1. hexagonal Ba₃(BO₃)As in P6₃/mmc, No. 194: fully quasi-harmonic phonons in HSE06 (with r2SCAN's k-mesh correction) average linear thermal expansion coefficient at room temperature (HSE06, full QHA) 15.7 ×10⁻⁶ K⁻¹